Computed values

With r2SCAN, we obtain for As1 Cu5 Pd6 (space group Immm) an imaginary part of the dielectric constant due to interband transitions at 3 eV of 11 and an imaginary part of the dielectric constant due to interband transitions at 5 eV of 6.0.

With r2SCAN, we obtain for La1 Rh2 Si2 (space group P4/nmm) an imaginary part of the dielectric constant due to interband transitions at 3 eV of 11 and an imaginary part of the dielectric constant due to interband transitions at 5 eV of 8.9.

Calculations on S1 Ta1 V1 (space group P21/c) with r2SCAN yield an imaginary part of the dielectric constant due to interband transitions at 3 eV of 20 and an imaginary part of the dielectric constant due to interband transitions at 5 eV of 9.4.

Calculations on Au1 Mg1 Rh1 Zn1 (space group F-43m) with r2SCAN yield an imaginary part of the dielectric constant due to interband transitions at 3 eV of 11 and an imaginary part of the dielectric constant due to interband transitions at 5 eV of 4.7.

With r2SCAN, we obtain for Mg5 Pt6 Rh1 (space group Immm) an imaginary part of the dielectric constant due to interband transitions at 0.5 eV of 107, an imaginary part of the dielectric constant due to interband transitions at 0.75 eV of 73, an imaginary part of the dielectric constant due to interband transitions at 1 eV of 49, an imaginary part of the dielectric constant due to interband transitions at 1.25 eV of 42, an imaginary part of the dielectric constant due to interband transitions at 1.5 eV of 31 and an imaginary part of the dielectric constant due to interband transitions at 2 eV of 21.

With r2SCAN+rVV10, we obtain for 1T-TaS2 (space group P-3m1) an imaginary part of the dielectric constant due to interband transitions at 0.5 eV of 0.18, an imaginary part of the dielectric constant due to interband transitions at 0.75 eV of 1.1, an imaginary part of the dielectric constant due to interband transitions at 1 eV of 3.7, an imaginary part of the dielectric constant due to interband transitions at 1.25 eV of 9.7, an imaginary part of the dielectric constant due to interband transitions at 1.5 eV of 9.4 and an imaginary part of the dielectric constant due to interband transitions at 2 eV of 7.4.

With r2SCAN, we obtain for CrB-type LuGa an imaginary part of the dielectric constant due to interband transitions at 3 eV of 8.2 and an imaginary part of the dielectric constant due to interband transitions at 5 eV of 11.

With r2SCAN, we obtain for In5 Y1 (space group Cmmm) an imaginary part of the dielectric constant due to interband transitions at 0.5 eV of 127, an imaginary part of the dielectric constant due to interband transitions at 0.75 eV of 100, an imaginary part of the dielectric constant due to interband transitions at 1 eV of 66, an imaginary part of the dielectric constant due to interband transitions at 1.25 eV of 56, an imaginary part of the dielectric constant due to interband transitions at 1.5 eV of 48 and an imaginary part of the dielectric constant due to interband transitions at 2 eV of 29.